Calculations on BaYCrO4 in Pnma, orthorhombic with HSE06 yield a sizes of the largest moments within atomic spheres (Cr) of 2.42 μB.
With r2SCAN+SOC, we obtain for C12H8Hg2I4N6 in P-1, triclinic a valence spin splitting of 0.00 meV, a valence spin splitting coefficient α of 0.00 eV Å, a conduction spin splitting of 0.00 meV and a conduction spin splitting coefficient α of 0.00 eV Å.
Calculations on FeAlCrO4 in C2/c, monoclinic with r2SCAN+U shifted to the HSE06 gap yield a refractive index at 589 nm (at 27° from c) of 2.01, a refractive index at 589 nm (along b) of 2.05 and a refractive index at 589 nm (at 17° from a) of 2.09.
With r2SCAN, we obtain for CrFe2PtN in P4/mmm a sizes of spin moments (with spin-orbit coupling, Cr) of 2.33 μB, a sizes of spin moments (with spin-orbit coupling, Fe) of 2.75 μB, a sizes of spin moments (with spin-orbit coupling, Pt) of 0.25 μB and a net spin moment (with spin-orbit coupling) of 3.15 μB per formula unit.
With r2SCAN+rVV10, we obtain for a (100) slab of K2HgSnSe4 in I-42m, tetragonal a surface ionization energy of 5.88 eV.
With rVV10, we obtain for 1T-hafnium(IV) selenide (sheared by +1.5% between the [1-100] and [0001] axes) a lowest optical phonon at the zone centre (negative if imaginary) of 82.43 cm⁻¹.
With r2SCAN, we obtain for SrNiPdSb2 in P4/nmm a nearest neighbours (Ni–Sb) of 2.57 Å, a nearest neighbours (Pd–Sb) of 2.68 Å and a nearest neighbours (Sr–Ni) of 3.40 Å.
Calculations on Sc3MnNi8 in R3m, rhombohedral with r2SCAN yield a calculated band gap of 0.00 eV.
With r2SCAN+rVV10, we obtain for Cs2LiScCl6 in R-3m, rhombohedral an electron density of states mass of 7.8 m_e, an effective density of conduction states at 300 K of 5.5e+20 per cm³, a distance to the next conduction band of 0.00 eV, a hole mass of 3.3 m_e, a hole density of states mass of 2.5 m_e and an effective density of valence states at 300 K of 1e+20 per cm³.
Calculations on LiLuNiPb in F-43m, cubic (biaxial ε∥ = +0.5%, (001) plane) with MACE-MPA-0+D3(BJ) (machine-learned potential) yield an energy relative to the unstrained cell of 0.468 meV/atom and a mean in-plane stress, positive in tension of 0.884 GPa.
Calculations on a neutral gallium vacancy in α-silver gallate (Ga-rich) with r2SCAN yield a formation energy of 8.34 eV.
With r2SCAN+rVV10 shifted to the HSE06 gap, we obtain for C22H28Ag2N4O10S2 in P-1, triclinic a refractive index at 589 nm (at 33° from a) of 1.58, a refractive index at 589 nm (at 37° from b) of 1.82 and a refractive index at 589 nm (at 43° from c) of 2.00.